compound & symmetry & system & functional & remark & result \\
\hline
Rb3Mn2H9 & R-3c & - & r2SCAN & - & quadrupole coupling size (Mn) 1.78 MHz; highest NQR line (Mn) 0.535 MHz \\
AcCuIO6 & C2 & - & r2SCAN & - & electron density of states mass 8.6 m_e; effective density of conduction states at 300 K 6.3e+20 per cm³; distance to the next conduction band of its spin 1.37 eV; distance to the conduction bottom of the other spin 0.71 eV; hole mass 9.2 m_e; hole density of states mass 6.4 m_e \\
YbPdAl$_{2}$ & #63 & - & r2SCAN & - & states at the Fermi level per eV per atom of its element (Yb 5d) 0.45; states at the Fermi level per eV per atom of its element (Yb 4f) 1.68; states at the Fermi level per eV per atom of its element (Pd 4d) 0.13; states at the Fermi level per eV per atom of its element (Al 3p) 0.41 \\
ZrO$_{2}$ & #29 & boron substitutional on zirconium (BZr) & r²SCAN with HSE06 band edges & - & transition level above valence band (+2/+1) 0.83 eV; transition level below conduction band (+2/+1) 4.67 eV; transition level above valence band (+1/-1) 1.16 eV; transition level below conduction band (+1/-1) 4.33 eV \\
Cd$_{0.125}$Mg$_{0.875}$Se$_{0.875}$Te$_{0.125}$/CdS$_{0.125}$Se$_{0.875}$ heterojunction, coherently strained to (001)-oriented CdS$_{0.125}$Se$_{0.875}$ & - & - & HSE06 + SOC & - & electron barrier from the first layer into the second -1.068 eV; hole barrier from the first layer into the second -0.258 eV; calculated first layer's gap 2.771 eV; calculated second layer's gap 1.446 eV \\
Ag$_{2}$Ga$_{2}$Te$_{3}$S & #5 & holes & HSE06 + SOC & - & highest power factor over relaxation time (300 K) 6.4 ×10¹⁰ W/(m K² s); highest power factor over relaxation time (600 K) 21 ×10¹⁰ W/(m K² s); highest power factor over relaxation time (900 K) 33 ×10¹⁰ W/(m K² s) \\
Ti$_{4}$CrAu$_{3}$ & #123 & - & r2SCAN & - & magnetic moment 0.0 μB/atom \\
YMgNi & #12 & - & r2SCAN & - & plasma frequency 3.78 eV; rms Fermi velocity 4.06 ×10⁵ m/s; resistivity times mean free path 14.9 ×10⁻¹⁶ Ω m²; lowest plasma frequency 3.06 eV; highest plasma frequency 4.27 eV; resistivity times mean free path along best axis 11.9 ×10⁻¹⁶ Ω m² \\
LaAcCuO$_{4}$ & #107 & - & r2SCAN & - & sizes of spin moments (with spin-orbit coupling, Cu) 0.50 μB \\
Ba2ZnSbN & P21/m & - & r²SCAN+rVV10 & - & quadrupole coupling size (Sb) 110 MHz; highest NQR line (Sb) 29.7 MHz; field gradient Vzz (N) -2.02 ×10²¹ V/m²; field gradient's asymmetry (N) 0.94; quadrupole coupling size (N) 0.999 MHz; highest NQR line (N) 0.983 MHz \\
BeB2CN4 & I-42m & - & r2SCAN & - & magnetic moment 0.0 μB/atom \\
AgZnCo$_{4}$Se$_{8}$ & #216 & - & r2SCAN & - & bulk modulus 93 GPa \\
CaLaNi$_{6}$Pt$_{2}$B$_{2}$ & #191 & - & r2SCAN & - & calculated band gap with spin-orbit coupling 0.00 eV \\
MnCo2Al & Fm-3m & - & AM05 & without LO-TO splitting & highest zone-center phonon 364 cm-1 \\
Mg$_{8}$Cu$_{2}$AlZn & #89 & +1% uniaxial strain along [001] & HSE06 & - & density of states within about 0.4 eV of the Fermi level 0.315 states/eV per atom \\
TlBaLaSc$_{2}$S$_{6}$ & #9 & - & r2SCAN & - & magnetic moment 0.0 μB/atom \\
Y2RhB10 & Pbam & - & r2SCAN & - & bulk modulus 195 GPa \\
Si (111) covered by ReSi, with segregated Ge & - & - & r2SCAN & - & interface energy 0.85 J/m² \\
Nb$_{4}$Co$_{5}$Bi$_{5}$ & #82 & - & r2SCAN & - & gap slope with pressure 7.0 meV/GPa; calculated gap slope with log volume -0.95 eV; calculated least direct gap slope with log volume -1.05 eV; hydrostatic bulk modulus 136 GPa \\
CsGdSe$_{2}$ & #166 & - & PBEsol & - & hole mass (harmonic mean over directions) 0.390 m_e; shear modulus (Hill average) 21.85 GPa; Young's modulus (Hill average) 54.81 GPa; elastic constant C11 65.93 GPa; elastic constant C12 18.71 GPa; elastic constant C13 23.39 GPa \\
amorphous In-Ga-Sn-O (cation ratio In:Ga:Sn = 58:30:12) & - & - & r²SCAN+rVV10 & a learned potential made the glass; this method failed its lab check; its conductivities tend to be low & Allen-Feldman thermal conductivity (600 K) 0.891 W/(m K) \\
Ba$_{6}$Bi$_{3}$N$_{2}$ & #139 & - & PBEsol & - & density of states within about 0.4 eV of the Fermi level 1.127 states/eV per atom; shear modulus (Hill average) 9.66 GPa; Young's modulus (Hill average) 26.24 GPa; elastic constant C11 38.94 GPa; elastic constant C12 28.61 GPa; elastic constant C13 23.74 GPa \\
LaVO$_{4}$ & #14 & vanadium monovacancy ($\mathrm{v_{V}}$) & HSE06 & - & transition level above valence band (+2/+1) 2.05 eV; transition level below conduction band (+2/+1) 3.10 eV; transition level above valence band (+1/0) 2.56 eV; transition level below conduction band (+1/0) 2.59 eV; transition level above valence band (0/-1) 2.88 eV; transition level below conduction band (0/-1) 2.27 eV \\
TlC$_{3}$H$_{2}$Se & #2 & - & r2SCAN & without LO-TO splitting & highest zone-center phonon 3171 cm-1 \\
Ti4Pd3Zn2 & P-3m1 & - & r2SCAN & - & colour CIELAB (L*) 77; colour CIELAB (a*) 3; colour CIELAB (b*) 3; colour CIELAB (C*) 4 \\
Lu2TiNbO7 & Cm & - & MACE-MPA-0 (machine-learned potential) & - & lowest optical phonon at the zone centre (negative if imaginary) 82.61 cm⁻¹ \\
La$_{3}$LuO$_{6}$ & #6 & neutral oxygen monovacancy (VO) (site 2 of 6), 30-atom cell, from the pure elements & PBEsol & - & formation energy 6.7 eV \\
V$_{2}$Mn$_{3}$Ga$_{3}$ & #71 & - & r2SCAN & - & resistivity times mean free path along worst axis 160 ×10⁻¹⁶ Ω m²; spin polarisation of current 25 % \\
AgCu$_{8}$ & #162 & - & EAM (force field) & - & elastic Debye temperature 221.0 K \\
InGa$_{2}$MoO$_{6}$ & #15 & - & r²SCAN+U shifted to the HSE06 gap & - & refractive index at 589 nm (at 5° from a) 2.04; refractive index at 589 nm (along b) 2.09; refractive index at 589 nm (nearly perpendicular to the ab plane) 2.13 \\
ScNb$_{3}$(PO$_{4}$)$_{6}$ & #146 & - & r2SCAN & - & strongest infrared line 922 cm-1; strongest infrared line's intensity 9617 km/mol; total infrared intensity 54846 km/mol; highest polar longitudinal frequency 1299 cm-1 \\
paraelectric Sn$_{2}$P$_{2}$S$_{6}$ & - & - & r2SCAN & - & distance to the next valence band 0.00 eV \\